Compound, Symmetry, Functional, Result
Ni3Ru7, Amm2, r2SCAN, cell volume V (Z = 2) 253.9 Å³
BaK2Te2, Cmc21, r²SCAN+rVV10, unit cell volume (Z = 4) 785.4 Å³